Computed values

[SevenNet-0+D3(BJ) (machine-learned potential)] Ga2SnI6 in No. 146: modulus of rigidity (Hill average) = 5.65 GPa, Young's modulus E in the Hill approximation = 14.99 GPa, single-crystal elastic constant C11 = 25.90 GPa, single-crystal elastic constant C12 = 10.90 GPa, single-crystal elastic constant C13 = 9.47 GPa, single-crystal elastic constant C33 = 19.82 GPa
[r²SCAN] Sr3Sc2Ge3O12 in No. 230: dNN(Ge–O) = 1.77 Å, dNN(Sc–O) = 2.12 Å, dNN(Sr–O) = 2.51 Å